First-principles data

* Ca6Se3O2 (space group C2/m, No. 12): DFT-PBEsol unit cell volume 485.0 Å³, number of formula units Z 2
* YNi2In (space group R-3m, No. 166): MACE-MPA-0 (machine-learned potential) unit cell volume (hexagonal axes) 217.4 Å³, number of atoms in the cell 12, volume per atom 18.11 Å³
* TiRhSi (space group Pnma): DFT-r2SCAN volume of the conventional unit cell (Z = 4) 172.0 Å³
* MgAs2O6 (space group P-421m, No. 113): DFT-r2SCAN cell volume (Z = 2) 175.3 Å³, volume per atom 9.738 Å³
* Sc2ZnAl (space group Cmmm, No. 65): PET-OMAD-S (machine-learned potential) cell volume (8 atoms) 147.2 Å³
* Ca5Mg4Zn (space group P4/mmm): DFT-r2SCAN unit cell volume 298.3 Å³, number of formula units Z 1, volume per atom 29.83 Å³
* LiHg30CmSe8S24 (space group Cm, No. 8): r2SCAN+rVV10 cell volume 3364 Å³, number of atoms in the cell 128
* MgHgSe2 (space group C2/m, No. 12): DFT-r2SCAN unit cell volume 357.5 Å³, number of formula units Z 4
* SrLaAuTeSe2 (space group Cmcm): r2SCAN+rVV10 unit-cell volume 703.9 Å³, number of atoms in the cell 24
* Tl2CrBr4 (space group P4/mmm, No. 123): r2SCAN+U+rVV10 conventional cell volume (7 atoms) 237.5 Å³, volume per atom 33.93 Å³
* ZnSe2 (space group P-3m1, No. 164): DFT (LDA) conventional cell volume (3 atoms) 56.31 Å³
* V2Te3 (space group R-3c, No. 167): DFT-r2SCAN volume of the unit cell (hexagonal axes) 755.7 Å³, number of formula units Z 6, volume per atom 25.19 Å³
* zinc-blende SnTe: SevenNet-l3i5 (machine-learned potential) volume of the unit cell (Z = 4) 375.8 Å³
* cubic KSnI3: DFT-PBE volume of the unit cell (5 atoms) 246.2 Å³
* cubic perovskite BaMoO3 (space group Pm-3m): PET-OMAD-S (machine-learned potential) unit cell volume (Z = 1) 64.80 Å³, volume per atom 12.96 Å³
* Ca3AsF3 (space group P21/m): SevenNet-0 (machine-learned potential) volume of the unit cell 309.5 Å³, number of atoms in the cell 14
* NiSc6S6 (space group R-3): DFT-r2SCAN unit-cell volume (hexagonal axes, 39 atoms) 748.8 Å³
* BaNi5Ga3 (space group P63/mmc, No. 194): DFT-r2SCAN unit-cell volume (Z = 2) 280.8 Å³
* Si3CGe2 (space group I-4m2, No. 119): vdW-DF-cx cell volume V 210.2 Å³, number of atoms in the cell 12
* RbAu4Pb (space group F-43m, No. 216): DFT-r2SCAN unit cell volume (24 atoms) 543.1 Å³
* In3AlP3Sb (space group Cm, No. 8): MACE-MPA-0+D3(BJ) (machine-learned potential) unit-cell volume 418.4 Å³, number of formula units Z 2
* NiAl (space group P-6m2, No. 187): MACE-MPA-0 (machine-learned potential) volume of the conventional unit cell 24.89 Å³, number of formula units Z 1, volume per atom 12.44 Å³
* SrMg2Al2 (space group I4/mmm, No. 139): DFT-r2SCAN volume of the unit cell 254.3 Å³, number of formula units Z 2
* TiNbAlC (space group P-3m1, No. 164): PET-MAD-S 1.6 (machine-learned potential) unit cell volume (Z = 2) 113.8 Å³, volume per atom 14.23 Å³